DFT results

According to r²SCAN, GaFe2Y6 in No. 71 has a net magnetization of 0.0 μB/atom.

According to GGA-PBEsol, a substitutional Br impurity at the Se site (Br_Se) in Sc5PSe4 in No. 87 (substituted fraction x = 1/12) has a mean density of states in a window of roughly ±0.4 eV centred on E_F of 0.517 states/eV per atom.

According to r²SCAN, YAuSe2 in Ima2 has a B_0 of 52 GPa.

According to MACE-MPA-0 (machine-learned potential), Hf3SrBa2O9 in No. 164 has a lowest optical phonon frequency at Γ (imaginary shown as negative) of -68.51 1/cm.

According to r²SCAN, AlMg4Ba2Ge3 in No. 115 has an interband part of Im ε(ω) at a photon energy of 3 eV of 17 and an interband part of Im ε(ω) at a photon energy of 5 eV of 5.3.

According to r²SCAN, CaPd2Sn in Pmmn has a Pd 4d PDOS per atom integrated over occupied states of 9.5, a centroid of the occupied Pd 4d PDOS (E_F = 0) of -3.05 eV, a Sn 5s PDOS per atom integrated over occupied states of 1.5, a centroid of the occupied Sn 5s PDOS (E_F = 0) of -7.81 eV, a Sn 5p PDOS per atom integrated over occupied states of 3.2 and a centroid of the occupied Sn 5p PDOS (E_F = 0) of -2.88 eV.

According to optB86b-vdW, magnesium dibromide in No. 164 has a formation energy from the elements of -1.5 eV/atom. Experimentally, it has a formation enthalpy of -524 kJ/mol (CdI2 type).

At the HSE level, Bi2Ge3S6 in No. 160 shows a computed E_g (with SOC) of 0.00 eV.